TaHfWMo (space group P4mm) was studied in HSE06, where its volume of the conventional unit cell (Z = 1) equals 69.87 Å³. Within PET-OMAD-S (machine-learned potential), PtCuPSe2 (space group Cmc2_1) is found to have a volume of the conventional unit cell of 363.9 Å³ and a number of atoms in the cell of 20. CaAl2Si2O7(OH)2·H2O (space group Cmcm) was studied in PBEsol, where its volume of the conventional unit cell equals 674.1 Å³ and its number of formula units Z equals 4. Within r²SCAN+rVV10, In2TiBr6 (space group P-31m) is found to have a volume of the conventional unit cell of 299.2 Å³ and a number of formula units Z of 1.